Calculated properties

r²SCAN predicts that GeLaPPd2 [I4mm, #107] has a 400–700 nm absorption cross section per volume of a sphere in water in the small-particle limit of 18 μm²/μm³ and a 700–1350 nm absorption cross section per volume of a sphere in water in the small-particle limit of 8.3 μm²/μm³.
r²SCAN gives HfP2 [Pnma] a 400–700 nm absorption cross section per volume of a sphere in water in the small-particle limit of 7.5 μm²/μm³ and a 700–1350 nm absorption cross section per volume of a sphere in water in the small-particle limit of 3.4 μm²/μm³.
r²SCAN+rVV10 gives Cu3Te4 (copper telluride) [C2/m, #12] a 400–700 nm absorption cross section per volume of a sphere in water in the small-particle limit of 25 μm²/μm³ and a 700–1350 nm absorption cross section per volume of a sphere in water in the small-particle limit of 6.5 μm²/μm³.
r²SCAN predicts that Y5CoRh4 [P4/mmm] has a 400–700 nm absorption cross section per volume of a sphere in water in the small-particle limit of 21 μm²/μm³ and a 700–1350 nm absorption cross section per volume of a sphere in water in the small-particle limit of 6.4 μm²/μm³.